Simulation summary

| Formula | Space group | Theory | Result |
|---|---|---|---|
| monoclinic ordered Sr0.75Ca0.25AuP | C2/m, monoclinic | HSE | conventional cell volume (24 atoms) 541.0 Å³; volume per atom 22.54 Å³ |
| orthorhombic Ga4PtCe | Cmcm, orthorhombic | r²SCAN | conventional cell volume (Z = 4) 452.6 Å³ |
| cubic Sb4Si3O12 | P-43m, cubic | GGA-PBE | conventional cell volume 485.3 Å³; number of formula units Z 1 |
| trigonal Bi2Sr2Te5 | P-3m1, trigonal | r²SCAN+rVV10 | conventional cell volume (9 atoms) 323.6 Å³ |
| Ba3Pt2Ga9 | Immm | r²SCAN | conventional cell volume (Z = 2) 639.5 Å³ |
| Th5OsAs4 | P4/nmm | GGA-PBE | conventional cell volume 536.8 Å³; number of atoms in the cell 20 |
| tetragonal Ir4Fe2MgSc | P4/mmm, tetragonal | r²SCAN | conventional cell volume 116.1 Å³; number of atoms in the cell 8 |
| monoclinic TiZr2Ca3N6 | C2/m, monoclinic | HSE | conventional cell volume (24 atoms) 302.5 Å³ |
| triclinic ordered Al0.625In0.25Ga0.125Sb0.5As0.5 | P1, triclinic | r²SCAN | conventional cell volume 448.3 Å³; number of atoms in the cell 16; volume per atom 28.02 Å³ |
| rhombohedral In2Ag4Ca | R-3m, rhombohedral | r²SCAN | conventional cell volume (hexagonal axes) 459.5 Å³; number of formula units Z 3 |
| matlockite-type BaFCl | P4/nmm, tetragonal | GGA-PBE | conventional cell volume 141.1 Å³; number of atoms in the cell 6; volume per atom 23.52 Å³ |
| vanadium dioxide(R) | - | GGA-PBEsol | conventional cell volume 57.77 Å³; number of atoms in the cell 6 |